Calculated properties

formula & space group & functional & remark & result \\
\hline
Br1 Nb1 S1 & I-4m2 & r2SCAN+rVV10 & - & net moment per formula unit 0.00 μB \\
Br6 Na2 Re1 & P21/c & r2SCAN+rVV10 & - & net moment per formula unit 0.00 μB \\
Au1 Cu2 Mn3 Sn2 & Pm & r²SCAN & another spin order may be lower & total magnetic moment per formula unit 11.29 μB \\
Ag1 Ba3 Cd2 In1 & Cmcm & r²SCAN & - & net magnetic moment 0.00 μB per formula unit \\
Sc4Ir3Hg3 & P4/mmm & r²SCAN & - & total spin moment 0.00 μB per formula unit \\
Heusler Ni2MnSn & - & PBE & - & magnetic moment per formula unit 4.08 μB \\
Fe1 Mn2 Sn3 & Cmmm & PBEsol & other calculations of this phase find no net moment & net magnetic moment 5.77 μB per formula unit \\
RbBF4 & R3m & r²SCAN & - & total spin moment 0.00 μB/formula unit \\
Li1 Pr1 S2 & R-3m & TM & other calculations of this phase find no net moment & magnetic moment 2.0 μB/formula unit \\
B4 C2 O12 Sb2 & P-1 & r2SCAN+rVV10 & - & total magnetic moment 0.00 μB/formula unit \\
Li2Cu2Si & R-3m & r²SCAN & - & total spin moment 0.00 μB per formula unit \\
KAg2ZrF8 & P-1 & r²SCAN & the magnetic order is undecided & magnetic moment 1.00 μB per formula unit \\
Ba1 Fe1 I4 & I4122 & r2SCAN+U+rVV10 & - & total magnetic moment 0.00 μB per formula unit \\
SrSc3As3 & C2/m & r²SCAN & the magnetic order is undecided & magnetic moment 0.1 μB/formula unit \\
Ir2 Ni2 Pt3 & R3m & BEEF-vdW & another spin order may be lower & total spin moment per formula unit 0.98 μB \\
MgNiP & Pnma & PBE & - & net magnetic moment 0.00 μB/formula unit \\
La4 Ni3 Ru1 Si4 & P-4m2 & r²SCAN & the magnetic order is undecided & magnetic moment 0.53 μB/formula unit \\
FeMnSSe & R3m & HSE06 & another spin order may be lower & net magnetic moment 5.0 μB/formula unit \\
Cu8 Li15 Mg1 Sn8 & F-43m & r²SCAN & - & magnetic moment 0.00 μB/formula unit \\
NiSbAs & P213 & r²SCAN & - & total spin moment 0.00 μB per formula unit \\
Gd3Cu2Ga7 & R-3m & PBE+U & another spin order may be lower & magnetic moment per formula unit 21.88 μB \\
Ba1 Cu4 Ge2 Mg2 & P4/mmm & PBEsol & - & total magnetic moment per formula unit 0.00 μB \\
Mg4Ni2Be & I4/mmm & r2SCAN+rVV10 & - & total spin moment 0.00 μB/formula unit \\
Ga8 Mn4 Sc1 & I4/mmm & r²SCAN & the magnetic order is undecided & total spin moment 10.11 μB per formula unit \\
As10 Cs10 Mg7 Zn3 & P-4m2 & r2SCAN+rVV10 & - & magnetic moment per formula unit 0.00 μB \\
Nb1 Pd2 Pt1 & Pmmn & r²SCAN & - & magnetic moment 0.00 μB per formula unit \\
Cd2 Mg3 Se5 & I-4m2 & r2SCAN+rVV10 & - & net magnetic moment 0.00 μB/formula unit \\
Ba3 O15 Ti4 V2 & C2 & PBE+U & another spin order may be lower & total spin moment 1.99 μB/formula unit \\
Co12 Lu2 P7 & P-6 & r²SCAN & - & magnetic moment 6.34 μB/formula unit \\
Ni4SnAs3 & Imm2 & r²SCAN & - & magnetic moment 0.00 μB per formula unit \\
C3 Ta4 Zn2 & P-3m1 & r²SCAN & - & magnetic moment per formula unit 0.00 μB \\
Al2 Au2 Pr1 & P4/nmm & LDA & other calculations of this phase find no net moment & magnetic moment 2.26 μB/formula unit \\